First-principles data

Ti2CN in P4/mmm, No. 123 by DFT (r2SCAN) => CIE 1976 lightness 63, CIELAB a* (+ red, − green) 2, CIELAB yellow-blue coordinate b* -6, C*_ab 6